Computed values

Mg4TiAu5 (space group Pmmm) | r²SCAN | N(E_F): 0.37 per eV per atom
Y4PtGa12 (space group Im-3m) | r²SCAN | imaginary dielectric function ε_2 (interband only) at 0.5 eV: 115 | imaginary dielectric function ε_2 (interband only) at 0.75 eV: 75 | imaginary dielectric function ε_2 (interband only) at 1 eV: 46 | imaginary dielectric function ε_2 (interband only) at 1.25 eV: 45 | imaginary dielectric function ε_2 (interband only) at 1.5 eV: 37 | imaginary dielectric function ε_2 (interband only) at 2 eV: 26
F6NiSr(10-10) (space group R-3m, #166), top layer F (out of 3 F), then 2 F (out of 3 F) and SrNi, from the bulk band edges | r2SCAN+U | conduction band minimum below the vacuum level: 7.6 eV
Al5Ba5Pb (space group P-6m2, #187) | r²SCAN | Ba-projected mean phonon frequency: 70 cm-1 | Al-projected mean phonon frequency: 203 cm-1 | Pb-projected mean phonon frequency: 53 cm-1
AsSbPTe glass (atomic ratio As:Sb:P:Te = 19:10:15:56) | r2SCAN with HSE06's shift (remark: a learned potential made the glass) | index of refraction (n) for 1550 nm light: 4.683
CuSn3Sr (space group Cmcm, #63) | r²SCAN | real part of the dielectric function at 633 nm: -3.8 | ε″(633 nm): 19
Nb2Pt9Zn (space group P4/mmm) | r²SCAN | average Bader charge of Nb: 1.74 e | average Bader charge of Pt: -0.47 e | average Bader charge of Zn: 0.75 e
As3Ba2La4N2 (space group I4/mmm, #139), neutral point defect v_N, 33-atom cell, from the pure elements | PBEsol | formation energy E_f: 2.7 eV
AsCoNi (space group Amm2, #38) | r²SCAN | elastic modulus c11: 195 GPa | elastic modulus c12: 108 GPa | elastic modulus c13: 121 GPa | elastic modulus c22: 252 GPa | elastic modulus c23: 140 GPa | elastic modulus c33: 233 GPa
AgAuCuMg (space group P4/nmm, #129) | r²SCAN | V_zz at the Mg nucleus: 0.45 ×10²¹ V/m² | (V_xx − V_yy)/V_zz at the Mg site: 0.00 | Mg quadrupolar coupling constant C_Q (absolute value): 2.16 MHz | highest pure quadrupole resonance frequency of magnesium: 0.648 MHz | V_zz at the Cu nucleus: 0.54 ×10²¹ V/m² | (V_xx − V_yy)/V_zz at the Cu site: 0.00
skutterudite iridium triarsenide | r2SCAN with HSE06 band edges | p-type pinning level above the valence band edge: -1.51 eV | n-type doping limit (E_CBM − E_F): -0.26 eV
HfIr3Zr2 (space group Immm, #71), recoil-free γ-ray resonance absorption by iridium-193 | r²SCAN | mean IS (vs. metallic Ir): 1.56 mm/s
CuAl (space group P21/m) | r²SCAN | ρ × λ (worst axis): 15.3 ×10⁻¹⁶ Ω m²
BCo8(210) (space group Fm-3m, #225) | r²SCAN | E_vac − E_F: 4.4 eV
In2MgO6Ti (space group R3, #146) | r²SCAN | 2p orbital population per O atom (occupied states): 5.0 | occupied O 2p band center relative to the valence band maximum: -1.95 eV
Br6Na2Pu (space group Pnnm, #58) | HSE06 | computed bandgap energy: 2.1 eV
MnO9Sn2Sr3(10-10) (space group P-3m1, #164), top layer a half-occupied layer of O, then SrMnO, from the bulk band edges | r2SCAN+U | conduction band minimum below the vacuum level: 4.7 eV
Cd2HgSeTe2 (space group Cmc2_1, #36), electron carriers | r2SCAN+SOC (remark: The undoped crystal's own electrons and holes change the coefficient by 10 μV/K or more up to 10¹⁸ per cm³ at 900 K, and the second set's often at heavier doping and lower temperature too. Those values hang on the gap, and on giving electrons and holes the same relaxation time. r2SCAN usually makes a gap too narrow. HSE06 gives these bands a gap of 0.78 eV) | Seebeck coefficient (1e+18 cm⁻³ doping, 300 K): -146 μV/K | Seebeck coefficient (1e+19 cm⁻³ doping, 300 K): -47 μV/K
HfN2Zr3 (space group P-3m1, #164) | r²SCAN | number of electrons outside the atoms per formula unit: 0.05
Co7Hf (space group P4/mmm, #123) | r²SCAN | C_abs/V of a small sphere in water (400–700 nm): 12 μm²/μm³ | C_abs/V of a small sphere in water (700–1350 nm): 3.7 μm²/μm³
Ni4RhY (space group Cmmm, #65) | r²SCAN | spectral reflectance R(λ) at 450 nm: 59 % | spectral reflectance R(λ) at 550 nm: 62 % | spectral reflectance R(λ) at 633 nm: 64 % | spectral reflectance R(λ) at 650 nm: 64 %
Sr6YAl(BO3)6 (space group R-3) | r²SCAN | Frohlich constant for electrons: 2.76 | e⁻ polaron binding energy: 163 meV | polaron effective mass m*_p (electron): 0.92 mₑ | hole Fröhlich coupling constant: 15.0 | average LO phonon energy: 57 meV
Ir2Ni2Rh (space group P-3m1, #164) | r²SCAN | ħω_p (intraband, unscreened): 6.65 eV | smallest principal Drude plasma energy ħω_p: 5.03 eV | localized surface plasmon resonance quality factor −ε_1/ε_2 at 633 nm: 0.77 | solar-weighted absorptance of an optically thick sample: 22 % | daylight transmittance of a 10 nm film: 12 % | width of the hyperbolic frequency range: 0.00 eV
AgGaY (space group C2/m, #12) | r²SCAN | magnetic moment per atom: 0.0 μ_B/atom
Zn2GaCr3Se8 (space group R-3m), at 600 K | r²SCAN | phonon thermal conductivity: 3.8 W/mK | lattice thermal conductivity without isotope scattering: 3.8 W/mK | lattice contribution to the thermal conductivity with 100 nm grains: 2.3 W/mK | thermal diffusivity of the lattice: 2.0 mm²/s | constant-volume volumetric heat capacity ρc_v: 1.93 MJ/(m³ K) | heat-capacity-weighted phonon–phonon linewidth in per cent of frequency: 2.5
Cu2GeMgSe2Te2 (space group Fmm2, #42) | PBEsol | computed bandgap energy: 0.0 eV
Ag2LaO2SbSe2 (space group P4mm, #99) | r²SCAN (remark: doubtful: the gap is so narrow that the bands may be inverted) | electron effective mass: 0.16 mₑ
LiNbO3-type zinc metatitanate (space group R3c, #161) | r²SCAN (remark: signs depend on the cell's orientation) | d15: 30.7 pC/N | d22: 11.6 pC/N | d31: -1.1 pC/N | d33: 11.0 pC/N
BaHfxTi1−xO3 (x = 0.75)–BaSnO3 heterointerface (substrate: BaHf0.75Ti0.25O3(001)) | a dielectric-dependent hybrid+SOC (remark: this method failed a lab check: barrier for electrons) | conduction band offset ΔE_c (positive if lower in BaHf0.75Ti0.25O3): -1.648 eV
Ni4O8Ra (space group R-3m, #166) | r2SCAN+U | computed minimum vertical gap between the valence and conduction bands: 0.45 eV | bandgap calculated with spin–orbit coupling (SOC): 0.43 eV
NbOBr2 (niobium oxydibromide) (space group C2, #5) | r2SCAN+rVV10 | Br a-axis RMS displacement at 298 K: 0.104 Å | root-mean-square displacement of bromine atoms along b at 298 K: 0.127 Å | rms displacement of Br along c at 298 K: 0.098 Å
Br3MoS (space group C2/c, #15) | r2SCAN+U+rVV10 | magnetic moment per atom: 0.0 μ_B/atom